Cu2PtRhTe8 (space group C2/m)
functional: PET-OMat-S (machine-learned potential)
unit cell volume (Z = 2): 612.3 Å³

Ga2IrO6 (space group P21212)
functional: r2SCAN meta-GGA
unit cell volume: 366.5 Å³
number of formula units Z: 4

Br4Ca (space group R-3m)
functional: r2SCAN+rVV10
unit-cell volume (hexagonal axes): 553.0 Å³
number of formula units Z: 3

BiKO7P2 (space group P1)
functional: r2SCAN meta-GGA
volume of the unit cell: 170.6 Å³
number of atoms in the cell: 11

BrClCs2I4Sn (space group I4mm)
functional: DFT (PBEsol)
unit cell volume: 724.5 Å³
number of atoms in the cell: 18

CaLaAgFeO6 (space group P1)
functional: r2SCAN+U
conventional cell volume (20 atoms): 249.2 Å³

AlBa6BiSb (space group P-6)
functional: PET-OMat-S (machine-learned potential)
unit cell volume (Z = 1): 403.2 Å³

K2Mn2O7Tb2 (space group P-3m1)
functional: PBE+U
volume of the unit cell: 275.7 Å³
number of formula units Z: 1

Hf3P2S3 (space group P-62m)
functional: PET-OMAD-S (machine-learned potential)
unit cell volume: 149.9 Å³
number of atoms in the cell: 8
volume per atom: 18.73 Å³

PdCm2O4 (space group Cmce)
functional: r2SCAN meta-GGA
cell volume (28 atoms): 397.0 Å³
volume per atom: 14.18 Å³

PSeTh (space group P4/nmm)
functional: MACE-MPA-0 (machine-learned potential)
volume of the conventional unit cell (6 atoms): 138.3 Å³
volume per atom: 23.06 Å³

MoNi2V5 (space group P-4m2)
functional: r2SCAN meta-GGA
cell volume V (8 atoms): 102.4 Å³
volume per atom: 12.80 Å³

AlCTi2 (space group R3m)
functional: r2SCAN meta-GGA
cell volume (hexagonal axes): 166.4 Å³
number of formula units Z: 3
volume per atom: 13.86 Å³

GePdTi (space group P-62m)
functional: DFT-LDA
unit cell volume (Z = 3): 134.0 Å³
volume per atom: 14.88 Å³

Co2O5P (space group C2/c)
functional: r2SCAN meta-GGA
unit cell volume: 342.7 Å³
number of atoms in the cell: 32
volume per atom: 10.71 Å³

Ni2Sb2Sr (space group I4/mmm)
functional: BEEF-vdW
unit cell volume (Z = 2): 220.7 Å³
volume per atom: 22.07 Å³

KN3O11U (space group C2/c)
functional: r2SCAN meta-GGA
volume of the conventional unit cell: 925.4 Å³
number of formula units Z: 4
volume per atom: 14.46 Å³

Ge7Si3 (space group I-4m2)
functional: GFN1-xTB (tight binding)
unit cell volume: 470.9 Å³
number of formula units Z: 2

Li4O5U (space group I4/m)
functional: r2SCAN meta-GGA
volume of the conventional unit cell: 198.6 Å³
number of atoms in the cell: 20
volume per atom: 9.930 Å³

BaO6SrZr2 (space group P4/mmm)
functional: DFT (PBE)
unit cell volume: 148.8 Å³
number of atoms in the cell: 10

Ag6F8Sr (space group R-3)
functional: PET-MAD-S 1.6 (machine-learned potential)
unit cell volume (hexagonal axes): 702.0 Å³
number of formula units Z: 3
volume per atom: 15.60 Å³

BaSrSn2Se6 (space group Amm2)
functional: MACE-MPA-0 (machine-learned potential)
cell volume V: 552.7 Å³
number of formula units Z: 2

CTe2 (space group Pbcn)
functional: HSE06+D3
volume of the conventional unit cell: 463.9 Å³
number of atoms in the cell: 12

N5Ti4Zr (space group I4/m)
functional: DFT (PBEsol)
cell volume V: 197.4 Å³
number of formula units Z: 2